Calculated properties

α-LiIO3 by MACE-MPA-0 (machine-learned potential) => volume of the conventional unit cell 138.7 Å³, number of atoms in the cell 10
GaAlInN3 (Cc) by PBEsol => unit cell volume 294.2 Å³, number of formula units Z 4
K2NiO2 (Pa-3) by r2SCAN+U => conventional cell volume 471.4 Å³, number of formula units Z 4
hexagonal Sb2Te (P-3m1) by r2SCAN+D4 => cell volume V 288.3 Å³, number of atoms in the cell 9
SrLaS2F (P4/nmm) by HSE06 => unit-cell volume (Z = 2) 242.9 Å³
Sr2PdAu5Ga2 (P4mm) by PBEsol => unit cell volume 212.8 Å³, number of formula units Z 1
ordered ScSe0.8S0.2 (Immm) by PBEsol => unit cell volume (20 atoms) 382.3 Å³
Ti3CN2 (P-3m1) by SevenNet-l3i5 (machine-learned potential) => unit-cell volume 58.92 Å³, number of formula units Z 1
LiSr3TaO6 (R-3c) by revPBE => unit cell volume (hexagonal axes) 982.5 Å³, number of formula units Z 6
WMo4Te4Se6 (Cm) by PBEsol => unit cell volume (30 atoms) 668.1 Å³, volume per atom 22.27 Å³
FeCu3 (I4/mmm) by r2SCAN+rVV10 => unit cell volume 92.66 Å³, number of formula units Z 2
Tl2Hg3S4 (C2/c) by optB88-vdW => conventional cell volume (Z = 4) 967.7 Å³
Sc2TiAlN (P4/mmm) by PBEsol => unit cell volume (5 atoms) 78.00 Å³
Mn3AlC (Pm-3m) by PBE => unit cell volume (5 atoms) 54.87 Å³, volume per atom 10.97 Å³
NaMn2GaO4 (Pc) by r2SCAN => unit cell volume 208.6 Å³, number of formula units Z 2
PtAu3 (C2/m) by PBEsol => volume of the unit cell (Z = 2) 131.5 Å³, volume per atom 16.44 Å³
La2InGa (Fm-3m) by r2SCAN => unit cell volume 464.5 Å³, number of formula units Z 4, volume per atom 29.03 Å³
FeGaAl (Fdd2) by r2SCAN => unit cell volume (Z = 8) 316.6 Å³
NbTc3 (Fm-3m) by r2SCAN => unit cell volume (16 atoms) 242.7 Å³
Li2SnGeSe2S2 (Fmm2) by r2SCAN+SOC => volume of the unit cell 734.8 Å³, number of formula units Z 4, volume per atom 22.96 Å³
Mg2Zn3S5 (R3m) by LDA => unit cell volume (hexagonal axes, 30 atoms) 603.0 Å³
Ta2NbVC3 (R3m) by PBEsol => cell volume V (hexagonal axes) 243.3 Å³, number of atoms in the cell 21
Sr2CdO3 (Immm) by PBEsol => cell volume V (Z = 2) 184.6 Å³
ordered Na2Se0.25S0.75 (Pm-3m) by r2SCAN => cell volume V 282.4 Å³, number of atoms in the cell 12
NbVNi8 (Pmmm) by SG4 => unit cell volume 112.8 Å³, number of formula units Z 1
Pt2Co3In3 (P-62m) by r2SCAN => unit-cell volume 135.4 Å³, number of atoms in the cell 8
TlNiCl3 (Pm-3m) by r2SCAN+U => volume of the conventional unit cell (5 atoms) 113.6 Å³
TiAl (R-3m) by LDA => cell volume (hexagonal axes) 94.79 Å³, number of atoms in the cell 6
MgLa2Zn3Al4 (P-4m2) by r2SCAN => conventional cell volume (10 atoms) 208.0 Å³
YAg3Ge (P4mm) by r2SCAN+SOC => unit cell volume (5 atoms) 102.2 Å³
Ba2Ni3 (P-3m1) by PBEsol => cell volume V (Z = 1) 133.4 Å³, volume per atom 26.68 Å³
Hf5Mn4Fe (P4/mmm) by PBEsol => cell volume 151.8 Å³, number of atoms in the cell 10, volume per atom 15.18 Å³